First-principles data

With r²SCAN+rVV10, we obtain for CoTe2I (space group P-1) an energy above the hull (EAH) of 52 meV per atom, a cohesive energy of the solid of 2.99 eV atom⁻¹, a D(EF) of 0.50 per eV per atom, an unrenormalised electronic heat capacity coefficient of 4.72 mJ/(mol K²), a D_calc of 7.00 g/cm³ and a heat of formation with spin-orbit effects included of -0.134 eV atom⁻¹.
With PBEsol+DMFT, we obtain for Ni2SSe (space group P-4m2) an electronic specific heat coefficient Cel/T of 14.596 mJ/(mol K²).
Measurements on LiH (Fm-3m) find a linear thermal expansion coefficient of 34.8 10⁻⁶/K (298 K), a heat capacity of 27.78 J/(mol K) (295.5 K) and a standard entropy of 20 J/(mol K) (cubic). Calculations on LiH (space group Fm-3m) with DFT-PBEsol (remark: doubtful) yield a mean linear thermal expansivity at 300 K of 27.80 ppm/°C, a macroscopic Grüneisen parameter at 300 K of 1.090, a Cp at 300 K of 27.58 J/(mol K) and a S(298.15 K) of 18.198 J/(mol K).
With DFT (r2SCAN), we obtain for BaPd(PO4)2 (space group C2/m) a vibrational contribution to the entropy at 50 K of 20 J/(mol K), a vibrational contribution to the entropy at 100 K of 60 J/(mol K), a vibrational contribution to the entropy at 200 K of 142 J/(mol K), a vibrational contribution to the entropy at 298 K of 212 J/(mol K), a vibrational contribution to the entropy at 600 K of 376 J/(mol K) and a vibrational contribution to the entropy at 1000 K of 515 J/(mol K).
With DFT (r2SCAN), we obtain for Y3Al3Si2 (space group Cmcm) an energy above the hull (EAH) of 81 meV per atom, a cohesive energy of the solid of 4.68 eV atom⁻¹, a D(EF) of 0.40 per eV per atom, an unrenormalised electronic heat capacity coefficient of 7.60 mJ/(mol K²) and a D_calc of 3.89 g/cm³.
With PBEsol+DMFT, we obtain for Sr4CoAg3 (space group R-3m) (remark: not the ground state) an electronic specific heat coefficient Cel/T of 68.528 mJ/(mol K²).
With PBEsol+DMFT, we obtain for La3Cu2O7 (space group I4/mmm) an electronic specific heat coefficient Cel/T of 10.12 mJ/(mol K²).
Calculations on Zr4Ti (space group Ibam) with DFT (r2SCAN) yield an energy above the hull (EAH) of 78 meV per atom, a cohesive energy of the solid of 5.41 eV atom⁻¹, a D(EF) of 1.04 per eV per atom, an unrenormalised electronic heat capacity coefficient of 12.30 mJ/(mol K²) and a D_calc of 6.19 g/cm³.